DFT results

Formula  Space group  Case  Theory  Remark  Result
WRu2Ir  Ama2  -  r2SCAN  -  optical reflectivity R at 450 nm 62 %; optical reflectivity R at 550 nm 62 %; optical reflectivity R at 633 nm 60 %; optical reflectivity R at 650 nm 59 %
LiMg2Ga  Fm-3m  CB electrons  r²SCAN+SOC  The undoped crystal's own electrons and holes change the coefficient by 10 μV/K or more up to 10²¹ per cm³ at 300 K, up to 10²¹ at 600 K and up to 10²¹ at 900 K, and the second set's often at heavier doping and lower temperature too. Those values hang on the overlap, and on giving electrons and holes the same relaxation time. r2SCAN can close a real gap. HSE06 gives these bands no gap  Seebeck coefficient α for a doping density of 1e+18/cm³ at 900 K -3 μV/K; Seebeck coefficient α for a doping density of 1e+19/cm³ at 900 K -3 μV/K; Seebeck coefficient α for a doping density of 1e+20/cm³ at 900 K -4 μV/K; Seebeck coefficient α for a doping density of 1e+21/cm³ at 900 K -13 μV/K
GdOs2CP  Cmcm  -  r2SCAN  -  highest lattice vibrational frequency 972 cm-1; mean vibrational frequency 265 cm-1; Debye temperature from the mean phonon frequency 508 K; width of the largest phonon bandgap 455 cm-1; ZPE 49.3 meV atom⁻¹; constant-volume specific heat capacity at 298 K 0.182 kJ/(kg K)
La2Sb0.75Bi0.25  I4/mmm  disordered solid solution  r²SCAN+rVV10  -  volume per atom 32.9 Å3/atom